Calculated properties

compound; space group; functional; occupation n_5p per In atom; In 5p-band center vs. E_F (occupied states) [eV]; occupation n_2p per O atom; O 2p-band center vs. E_F (occupied states) [eV]
Bi2In3O8; C2/m; r2SCAN; 0.7; -3.53; 4.9; -2.62